Calculated properties

CdGaAsSe (R3m) | DFT-PBEsol | unit-cell volume (hexagonal axes) 301.9 Å³ | number of formula units Z 3
chromium(III) arsenite (CrAsO3) (R-3) | r2SCAN+U | unit-cell volume (hexagonal axes, 30 atoms) 411.3 Å³ | volume per atom 13.71 Å³
Cu3V (P4/mmm) | hybrid DFT (HSE06) | cell volume V 48.65 Å³ | number of atoms in the cell 4
SnHf3 (Pm-3n) | rSCAN | unit-cell volume (Z = 2) 173.0 Å³
BiSnAu2 (P3m1) | DFT (r2SCAN) | unit-cell volume (16 atoms) 391.3 Å³
W2CoIr3 (R-3m) | DFT-PBEsol (remark: not the ground state) | cell volume (hexagonal axes, 18 atoms) 257.2 Å³
Nb2ZrC3 (Immm) | PET-MAD-S 1.6 (machine-learned potential) | cell volume V (12 atoms) 141.3 Å³ | volume per atom 11.78 Å³
Cd3Se2Te (Imm2) | DFT (r2SCAN) | unit cell volume (12 atoms) 370.3 Å³
K2MgH4 (I4/mmm) | DFT (LDA) | conventional cell volume 201.1 Å³ | number of atoms in the cell 14
beta-selenium dioxide | HSE06+D3 | unit-cell volume 168.8 Å³ | number of atoms in the cell 12
In2Co2Sr (I4/mmm) | hybrid DFT (HSE06) | cell volume V (Z = 2) 213.1 Å³
Np2Te5 (P42/nmc) | DFT-PBEsol | unit cell volume 386.2 Å³ | number of formula units Z 2 | volume per atom 27.58 Å³
SnTiBa2O6 (P4/mmm) | DFT-PBEsol | volume of the conventional unit cell (10 atoms) 134.0 Å³
Co2MgGe2 (I4/mmm) | DFT (r2SCAN) | unit cell volume 147.0 Å³ | number of atoms in the cell 10
Ir4HfCa2Ge3 (P-4m2) | DFT (r2SCAN) | cell volume (10 atoms) 186.8 Å³ | volume per atom 18.68 Å³
rhombohedral lanthanum tungsten nitride | DFT (r2SCAN) | unit cell volume (hexagonal axes) 388.8 Å³ | number of atoms in the cell 30
AlSc2 (P63/mmc) | PET-OMat (a learned potential that was trained on PBE), at its own relaxed structure and not DFT's | unit cell volume (6 atoms) 127.9 Å³ | volume per atom 21.32 Å³
Pb2ZrSnO6 (P4/mmm) | SevenNet-0 (machine-learned potential) | unit cell volume (10 atoms) 144.8 Å³
Mg2Cd2HgTe5 (C2) | DFT-PBEsol | volume of the conventional unit cell 677.8 Å³ | number of atoms in the cell 20 | volume per atom 33.89 Å³
zinc germanium nitride (ZnGeN2) (R-3m) | DFT (r2SCAN) | cell volume (hexagonal axes) 114.3 Å³ | number of formula units Z 3 | volume per atom 9.525 Å³
ZnCoHf (Cmcm) | DFT (LDA) | volume of the unit cell 169.3 Å³ | number of formula units Z 4
Zr2PbSrO6 (P4/mmm) | PW91 | cell volume V (10 atoms) 146.1 Å³
hafnium germanate (HfGeO4) (Cmmm) | DFT (r2SCAN) | unit cell volume 130.8 Å³ | number of formula units Z 2 | volume per atom 10.90 Å³
RhIn2 (Fm-3m) | DFT (r2SCAN) | cell volume (12 atoms) 252.5 Å³ | volume per atom 21.04 Å³
Lu2O2S (P-3m1) | hybrid DFT (HSE06) | unit cell volume (5 atoms) 77.45 Å³
VCrPb2O7F (P21) | r2SCAN+U | volume of the conventional unit cell (24 atoms) 364.8 Å³ | volume per atom 15.20 Å³
Mg4La2AuAg (Amm2) | DFT-PBEsol | volume of the unit cell (16 atoms) 387.0 Å³
ordered CsBa0.25Sr0.75Bi (I-42m) | DFT-PBEsol | unit cell volume (24 atoms) 1187 Å³
GaSbNP (P3m1) | DFT-PBEsol | conventional cell volume (Z = 2) 149.2 Å³ | volume per atom 18.65 Å³
tungsten triselenide (WSe3) (Pm-3m) | WC | unit-cell volume 117.5 Å³ | number of atoms in the cell 4
AlScSi (Cmmm) | DFT (r2SCAN) | cell volume (12 atoms) 202.3 Å³
Cs5PtTe (R3m) | rev-vdW-DF2 | unit-cell volume (hexagonal axes, Z = 3) 1205 Å³